Computed values

Within r²SCAN, Ga$_{2}$Cu$_{2}$TeSe$_{3}$ in C2 is found to have a band center ε_5s − E$_{VBM}$ of occupied Te states of -11.77 eV, an occupation n_5p per Te atom of 4.4, a band center ε_5p − E$_{VBM}$ of occupied Te states of -3.27 eV, an occupation n_4p per Se atom of 4.6 and a band center ε_4p − E$_{VBM}$ of occupied Se states of -3.90 eV.

Sn$_{4}$SeBr$_{6}$ in Cm was studied in r²SCAN+rVV10, where its band center ε_4p − E$_{VBM}$ of occupied Br states equals -2.51 eV.

CuYBaTe$_{3}$ in Cmcm was studied in r²SCAN+rVV10, where its band center ε_5s − E$_{VBM}$ of occupied Te states equals -10.97 eV, its occupation n_5p per Te atom equals 4.9 and its band center ε_5p − E$_{VBM}$ of occupied Te states equals -2.60 eV.

LaCaKCl$_{6}$ in P$\bar{3}$1c was studied in r²SCAN+rVV10, where its band center ε_3p − E$_{VBM}$ of occupied Cl states equals -0.86 eV.

Within r²SCAN+rVV10, HfHg$_{3}$Se$_{2}$Cl$_{6}$ in P$\bar{3}$m1 is found to have a band center ε_3p − E$_{VBM}$ of occupied Cl states of -1.69 eV.

NiAlCr4S8 in F-43m was studied in r²SCAN, where its band center ε_3p − E$_{VBM}$ of occupied S states equals -3.78 eV.

ScBiTe$_{3}$ in R3m was studied in r²SCAN+rVV10, where its band center ε_5s − E$_{VBM}$ of occupied Te states equals -10.90 eV, its occupation n_5p per Te atom equals 4.5 and its band center ε_5p − E$_{VBM}$ of occupied Te states equals -2.49 eV.

Within r²SCAN+rVV10, Pa$_{2}$SeBr$_{8}$ in C2/m is found to have a band center ε_4p − E$_{VBM}$ of occupied Br states of -2.26 eV.

Cu$_{2}$CeNa$_{2}$Se$_{4}$ in C2/m was studied in r²SCAN, where its band center ε_4p − E$_{VBM}$ of occupied Se states equals -2.96 eV.

Within r²SCAN, PaCu$_{2}$Ba$_{2}$S$_{5}$ in C2/m is found to have a band center ε_5f − E$_{VBM}$ of occupied Pa states of -2.08 eV, an occupation n_3p per S atom of 4.9 and a band center ε_3p − E$_{VBM}$ of occupied S states of -4.31 eV.

Within r²SCAN+rVV10, AlRbCs$_{2}$As$_{2}$ in Ibam is found to have a band center ε_4s − E$_{VBM}$ of occupied As states of -9.66 eV, an occupation n_4p per As atom of 4.4 and a band center ε_4p − E$_{VBM}$ of occupied As states of -1.41 eV.

Within r²SCAN+rVV10, RbGdSe2 in R-3m is found to have a band center ε_4p − E$_{VBM}$ of occupied Se states of -1.42 eV.

Within r²SCAN+rVV10, Ba11GaSb9 in Iba2 is found to have a band center ε_5s − E$_{VBM}$ of occupied Sb states of -8.20 eV, an occupation n_5p per Sb atom of 4.6 and a band center ε_5p − E$_{VBM}$ of occupied Sb states of -1.34 eV.

Within r²SCAN+rVV10, Ho$_{21}$Cs$_{6}$S$_{34}$Cl in C2/m is found to have a band center ε_3p − E$_{VBM}$ of occupied Cl states of -1.91 eV.

Bi$_{2}$AgS$_{3}$Cl in P2$_{1}$/m was studied in r²SCAN, where its band center ε_3p − E$_{VBM}$ of occupied S states equals -2.67 eV, its occupation n_3p per Cl atom equals 5.5 and its band center ε_3p − E$_{VBM}$ of occupied Cl states equals -3.03 eV.

Within r²SCAN+rVV10, AuMgLaTe$_{3}$ in P2$_{1}$/m is found to have a band center ε_5s − E$_{VBM}$ of occupied Te states of -11.15 eV, an occupation n_5p per Te atom of 4.7 and a band center ε_5p − E$_{VBM}$ of occupied Te states of -2.59 eV.

Within r²SCAN+rVV10, CsTl3Se2 in C2/m is found to have a band center ε_4p − E$_{VBM}$ of occupied Se states of -1.88 eV.

Within r²SCAN+rVV10, ZnLaFrTe$_{3}$ in Cmcm is found to have a band center ε_5s − E$_{VBM}$ of occupied Te states of -10.15 eV, an occupation n_5p per Te atom of 4.8 and a band center ε_5p − E$_{VBM}$ of occupied Te states of -1.49 eV.

MnGdCsTe$_{3}$ in Cmcm was studied in r²SCAN+rVV10, where its band center ε_3d − E$_{VBM}$ of occupied Mn states equals -2.84 eV, its occupation n_5s per Te atom equals 1.8, its band center ε_5s − E$_{VBM}$ of occupied Te states equals -10.24 eV, its occupation n_5p per Te atom equals 4.8 and its band center ε_5p − E$_{VBM}$ of occupied Te states equals -1.69 eV.

Cs2Pb2Se3 in C2/c was studied in r²SCAN+rVV10, where its band center ε_4p − E$_{VBM}$ of occupied Se states equals -1.76 eV.

Within r²SCAN+rVV10, cubic K2TeBr6 in Fm-3m is found to have a band center ε_4p − E$_{VBM}$ of occupied Br states of -1.85 eV.

Gd$_{2}$Cs$_{2}$SeS$_{3}$ in P3m1 was studied in r²SCAN+rVV10, where its band center ε_4p − E$_{VBM}$ of occupied Se states equals -1.20 eV, its occupation n_3p per S atom equals 4.9 and its band center ε_3p − E$_{VBM}$ of occupied S states equals -1.61 eV.

Al$_{2}$CuTe$_{3}$I in Cm was studied in r²SCAN+rVV10, where its band center ε_5p − E$_{VBM}$ of occupied Te states equals -3.15 eV, its occupation n_5p per I atom equals 5.3 and its band center ε_5p − E$_{VBM}$ of occupied I states equals -3.34 eV.

Ag3Bi3SnS8 in R-3m was studied in r²SCAN, where its band center ε_5s − E$_{VBM}$ of occupied Sn states equals -8.49 eV, its occupation n_5p per Sn atom equals 2.0, its occupation n_3p per S atom equals 4.7 and its band center ε_3p − E$_{VBM}$ of occupied S states equals -3.14 eV.

CaCuScSeS2 in Cmcm was studied in r²SCAN, where its band center ε_3p − E$_{VBM}$ of occupied S states equals -3.28 eV.

Within r²SCAN+rVV10, Ba2MgSnS5 in Cmc21 is found to have a band center ε_3p − E$_{VBM}$ of occupied S states of -1.77 eV.

Within r²SCAN+rVV10, ZnBi$_{2}$S$_{4}$ in Fd$\bar{3}$m is found to have a band center ε_3p − E$_{VBM}$ of occupied S states of -2.32 eV.

Within r²SCAN+rVV10, PbNaRbCl$_{6}$ in P312 is found to have a band center ε_3p − E$_{VBM}$ of occupied Cl states of -0.82 eV.

GaMg$_{2}$AgSe$_{4}$ in I$\bar{4}$2m was studied in r²SCAN+rVV10, where its band center ε_4p − E$_{VBM}$ of occupied Se states equals -2.20 eV.

Within r²SCAN+rVV10, Ge$_{2}$BrCl$_{3}$ in C2/m is found to have a band center ε_3p − E$_{VBM}$ of occupied Cl states of -2.62 eV.

Th$_{3}$Cu$_{2}$S$_{7}$ in P6$_{3}$ was studied in r²SCAN, where its band center ε_3p − E$_{VBM}$ of occupied S states equals -3.12 eV.

monoclinic SiCH2Cl3 in #14 was studied in r²SCAN+rVV10, where its band center ε_3p − E$_{VBM}$ of occupied Cl states equals -1.84 eV.